Calculated properties

orthorhombic Tl2BaCeF8 [Pmmm] was studied in DFT-r2SCAN, where its average Bader volume per Tl atom equals 29.3 Å^3, its average Bader volume per Ba atom equals 24.4 Å^3, its average Bader volume per Ce atom equals 15.2 Å^3 and its average Bader volume per F atom equals 15.4 Å^3.
Within DFT-r2SCAN, tetragonal Nb2Ni9Ag [P4/mmm] is found to have an average Bader volume per Nb atom of 12.1 Å^3, an average Bader volume per Ni atom of 11.7 Å^3 and an average Bader volume per Ag atom of 14.7 Å^3.
cubic YAu5 [F-43m] was studied in DFT-r2SCAN, where its average Bader volume per Y atom equals 15.1 Å^3 and its average Bader volume per Au atom equals 20.3 Å^3.
Within DFT-r2SCAN, hexagonal Ca2Au2AsP [P-6m2] is found to have an average Bader volume per Ca atom of 13.6 Å^3, an average Bader volume per Au atom of 26.3 Å^3, an average Bader volume per As atom of 25.3 Å^3 and an average Bader volume per P atom of 24.5 Å^3.
Within DFT-r2SCAN, LaAgCd [P-6m2] is found to have an average Bader volume per La atom of 24.3 Å^3, an average Bader volume per Ag atom of 26.1 Å^3 and an average Bader volume per Cd atom of 26.1 Å^3.
Within DFT-r2SCAN, tetragonal Y2ZrInO [P4/mmm] is found to have an average Bader volume per Y atom of 17.2 Å^3, an average Bader volume per Zr atom of 21.4 Å^3, an average Bader volume per In atom of 35.7 Å^3 and an average Bader volume per O atom of 12.0 Å^3.
RaSrAs6 [Cm] was studied in r²SCAN+rVV10, where its average Bader volume per Ra atom equals 29.7 Å^3, its average Bader volume per Sr atom equals 20.8 Å^3 and its average Bader volume per As atom equals 27.8 Å^3.
C22H28I2N4O2PtS2 [P-1] was studied in r²SCAN+rVV10, where its average Bader volume per N atom equals 13.0 Å^3, its average Bader volume per H atom equals 6.2 Å^3, its average Bader volume per Pt atom equals 23.9 Å^3, its average Bader volume per C atom equals 9.6 Å^3, its average Bader volume per O atom equals 18.0 Å^3 and its average Bader volume per S atom equals 26.9 Å^3.